We ran PET-OMAD-S (machine-learned potential) on orthorhombic IrGe (space group Pnma, #62) and found that its unit cell volume is 123.0 Å³ and its number of formula units Z is 4.
When monoclinic Co4Ca4BCSi2 (space group C2/m, #12) is calculated with r2SCAN+rVV10, the unit cell volume is 410.9 Å³ and the number of formula units Z is 2.
We ran PBEsol on trigonal Sc2CaTe3 (space group P-3m1, #164) and found that its cell volume is 158.2 Å³ and its number of formula units Z is 1.
When tetragonal Hg2Ca3SrGe2 (space group P-4m2, #115) is calculated with r2SCAN, the conventional cell volume (8 atoms) is 210.9 Å³.
When monoclinic Al5Ag2 (space group C2/m, #12) is calculated with r2SCAN, the volume of the conventional unit cell is 231.3 Å³ and the number of formula units Z is 2.
When triclinic Ga3Al3P5As (space group P1, #1) is calculated with GFN1-xTB (tight binding), the volume of the conventional unit cell (12 atoms) is 263.9 Å³.
When cubic Laves phase Mg2Th is calculated with r2SCAN, the unit-cell volume (24 atoms) is 625.3 Å³.
When NaMnAsO4 (space group R-3) is calculated with r2SCAN+U, the unit cell volume (hexagonal axes) is 606.9 Å³ and the number of formula units Z is 6.
We ran r2SCAN on monoclinic Al2SiO5 (space group C2/m, #12) and found that its conventional cell volume (Z = 4) is 296.6 Å³.
We ran PET-OMat-S+D3(BJ) (machine-learned potential) on Li2ZrWO6 (space group R3) and found that its cell volume V (hexagonal axes) is 324.7 Å³ and its number of atoms in the cell is 30.
When orthorhombic BaB2C6 (space group Amm2, #38) is calculated with PBE, the unit cell volume (Z = 2) is 245.6 Å³.
We ran r2SCAN on UTaN2 (space group P63/mmc) and found that its conventional cell volume is 98.08 Å³, its number of formula units Z is 2 and its volume per atom is 12.26 Å³.